Computed values

When D03 Fe3Ge is calculated with r²SCAN, the net moment per formula unit is 6.71 μB. When CaHg3 (Pm-3m, cubic) is calculated with r²SCAN, the net moment per formula unit is 0.00 μB. When Sn2Ge7Si2 (P4_2/ncm, tetragonal) is calculated with HSEsol, the net moment per formula unit is 0.00 μB. We ran vdW-DF-cx on Hf2VS2Se4 (P3m1, trigonal) (remark: another spin order may be lower) and found that its net moment per formula unit is 1.07 μB. We ran AM05 on V2AlZn5 (C222) (remark: another spin order may be lower) and found that its net moment per formula unit is 4.28 μB. When Ca2C (Fm-3m, cubic) is calculated with r²SCAN, the net moment per formula unit is 0.00 μB. When Cu3Si2Bi3 (P-31m, trigonal) is calculated with r²SCAN+rVV10, the net moment per formula unit is 0.00 μB. We ran r²SCAN on MgGa2GeP4 (Pmn2_1, orthorhombic) and found that its net moment per formula unit is 0.00 μB. We ran HSE on Ti7Sn16OsO48 (Cmmm, orthorhombic) (remark: the magnetic order is undecided) and found that its net moment per formula unit is 2.00 μB. When Co2AsO6 (Pnn2, orthorhombic) is calculated with r²SCAN+U, the net moment per formula unit is 1.00 μB. We ran r²SCAN+U on mullite-type PrMn2O5 (remark: 4f moments left out) and found that its net moment per formula unit is 0.00 μB. When Ba2CdSbO6 (Fm-3m, cubic) is calculated with r²SCAN, the net moment per formula unit is 1.0 μB. We ran PBE+U on EuZn2Ge2 (P4/nmm, tetragonal) and found that its net moment per formula unit is 0.00 μB. We ran r²SCAN on SrNd2Ga2O7 (P2_1/c, monoclinic) (remark: 4f moments left out) and found that its net moment per formula unit is 0.00 μB. When BeGa2GeN4 (I-4) is calculated with r²SCAN, the net moment per formula unit is 0.00 μB. We ran HSE on FeIr4Zn2Sn (P4/mmm) and found that its net moment per formula unit is 4.55 μB. We ran vdW-DF-cx on CsTlO2 (P63/mmc) and found that its net moment per formula unit is 0.00 μB. We ran GGA-PBEsol on PbFe2HfO6 (R32, rhombohedral) (remark: another spin order may be lower) and found that its net moment per formula unit is 6.00 μB. When cubic perovskite lanthanum ferrite is calculated with r²SCAN (remark: doubtful; another spin order may be lower), the net moment per formula unit is 4.25 μB. We ran r²SCAN+rVV10 on RbK2As (Fm-3m, cubic) and found that its net moment per formula unit is 0.00 μB. When Ag2Ti7Cr2O19 (C2/m, monoclinic) is calculated with r²SCAN (remark: another spin order may be lower), the net moment per formula unit is 3.99 μB. We ran r²SCAN on Ca2Co3Ge5 (C2/c, monoclinic) and found that its net moment per formula unit is 0.00 μB. We ran r²SCAN on TaPtGa (F-43m, cubic) and found that its net moment per formula unit is 0.00 μB. We ran r²SCAN on Ti2Ge (P4/nmm, tetragonal) and found that its net moment per formula unit is 0.00 μB.